Simulation summary

Crystal, Space group, Method, Result
C9H11N3S2, P-1, r2SCAN+SOC, valence spin splitting 0.00 meV; valence spin splitting coefficient α 0.00 eV Å; conduction spin splitting 0.00 meV; conduction spin splitting coefficient α 0.00 eV Å
Co2 Ga1 Nb2 Sb1, "I-42d, No. 122", r2SCAN+SOC, valence spin splitting 0.00 meV; conduction spin splitting 0.00 meV
K2Sn2Ge2O7, P-3m1, r2SCAN+SOC, valence spin splitting 0.00 meV; valence spin splitting coefficient α 0.00 eV Å; conduction spin splitting 0.00 meV; conduction spin splitting coefficient α 0.00 eV Å
xenotime-type LuPO4, -, r2SCAN+SOC, valence spin splitting 0.00 meV; valence spin splitting coefficient α 0.00 eV Å; conduction spin splitting 0.00 meV; conduction spin splitting coefficient α 0.00 eV Å
Al2SiSe, I-42d, r2SCAN+SOC, valence spin splitting 8 meV; conduction spin splitting 0.00 meV
Hg2 Pb1 Rb2 Te4, "C2/m, No. 12", r2SCAN+SOC, valence spin splitting 0.00 meV; valence spin splitting coefficient α 0.00 eV Å; conduction spin splitting 0.00 meV; conduction spin splitting coefficient α 0.00 eV Å
F6 In2 Si1, "Fm-3m, No. 225", r2SCAN+SOC, valence spin splitting 0.00 meV; valence spin splitting coefficient α 0.00 eV Å; conduction spin splitting 0.00 meV; conduction spin splitting coefficient α 0.00 eV Å
Ba2 H6 Pd1, "Cmce, No. 64", r2SCAN+SOC, valence spin splitting 0.00 meV; valence spin splitting coefficient α 0.00 eV Å; conduction spin splitting 0.00 meV; conduction spin splitting coefficient α 0.00 eV Å
Ba7 N6 Ti1, "Pbcn, No. 60", r2SCAN+SOC, valence spin splitting 0.00 meV; valence spin splitting coefficient α 0.00 eV Å; conduction spin splitting 0.00 meV; conduction spin splitting coefficient α 0.00 eV Å
Cu1 O4 P1, "Pnma, No. 62", r2SCAN+SOC, valence spin splitting 0.00 meV; valence spin splitting coefficient α 0.00 eV Å; conduction spin splitting 0.00 meV; conduction spin splitting coefficient α 0.00 eV Å
B1 C1 Li1, "P63/mmc, No. 194", r2SCAN+SOC, valence spin splitting 0.00 meV; valence spin splitting coefficient α 0.00 eV Å; conduction spin splitting 0.00 meV; conduction spin splitting coefficient α 0.00 eV Å
Cl4 Pd1 Tl2, "P4/mmm, No. 123", r2SCAN+SOC, valence spin splitting 0.00 meV; valence spin splitting coefficient α 0.00 eV Å; conduction spin splitting 0.00 meV; conduction spin splitting coefficient α 0.00 eV Å